{"compound": "Cu2BeSiTe4(1 0 0) surface", "space_group": "I-4", "method": "the study of adsorption in HSE06 (starting from r2SCAN+rVV10's structures)", "DFT-HSE06 adsorption energy of atomic oxygen [eV]": -0.92, "DFT-HSE06 adsorption energy of atomic sulfur [eV]": -1.52, "HSE06 adsorption energy difference ΔE_O* − ΔE_S* [eV]": 0.597}